Simulation summary

trigonal TiAt2 (space group P-3m1, no. 164)
functional: r2SCAN+rVV10
remark: One compound that might be among its lowest competing phases, Ti7At16 (structure by analogy, space group Pnnm, with 46 atoms in its primitive cell), went uncalculated, so the energy above the hull may be too low
convex hull distance ΔE_hull: 0.0 meV/atom

rhombohedral NdBN2 (space group R-3c, no. 167)
functional: r²SCAN
remark: 4f levels left out
convex hull distance ΔE_hull: 0.0 meV/atom
mass per unit volume: 6.17 g/cm^3
experiment: density = 6.24 g/cm³ (rhombohedral, calculated from X-ray cell)